[r²SCAN] tetragonal Ti2Pt2AlSb (No. 122): Ti RMS displacement per axis at 298 K = 0.066 angstrom, Pt RMS displacement per axis at 298 K = 0.064 angstrom, Al RMS displacement per axis at 298 K = 0.073 angstrom, Sb RMS displacement per axis at 298 K = 0.066 angstrom
[r²SCAN] ilmenite-type LiNbO3 (R-3): Li RMS displacement per axis at 298 K = 0.150 angstrom, Nb RMS displacement per axis at 298 K = 0.074 angstrom, O RMS displacement per axis at 298 K = 0.087 angstrom
[r²SCAN+rVV10] orthorhombic Cu2CdSiTe2Se2 (No. 42): Cu RMS displacement per axis at 298 K = 0.139 angstrom, Cd RMS displacement per axis at 298 K = 0.138 angstrom, Si RMS displacement per axis at 298 K = 0.099 angstrom, Te RMS displacement per axis at 298 K = 0.109 angstrom, Se RMS displacement per axis at 298 K = 0.109 angstrom
[r²SCAN] orthorhombic BaZn2O3 (No. 71): Ba RMS displacement per axis at 298 K = 0.087 angstrom, Zn RMS displacement per axis at 298 K = 0.079 angstrom, O RMS displacement per axis at 298 K = 0.089 angstrom
[r²SCAN] Gd4Ru6O19 (I23): Gd RMS displacement per axis at 298 K = 0.088 angstrom, Ru RMS displacement per axis at 298 K = 0.056 angstrom, O RMS displacement per axis at 298 K = 0.080 angstrom
[r²SCAN+U] triclinic trivanadium pentoxide (No. 2): V RMS displacement per axis at 298 K = 0.059 angstrom, O RMS displacement per axis at 298 K = 0.071 angstrom
[r²SCAN] rhombohedral zinc hexafluorozirconate (No. 148): Zn RMS displacement per axis at 298 K = 0.095 angstrom, Zr RMS displacement per axis at 298 K = 0.088 angstrom, F RMS displacement per axis at 298 K = 0.134 angstrom
[r²SCAN] K2IrCl5·H2O (Pnma): K RMS displacement per axis at 298 K = 0.186 angstrom, Ir RMS displacement per axis at 298 K = 0.121 angstrom, O RMS displacement per axis at 298 K = 0.152 angstrom, H RMS displacement per axis at 298 K = 0.203 angstrom, Cl RMS displacement per axis at 298 K = 0.164 angstrom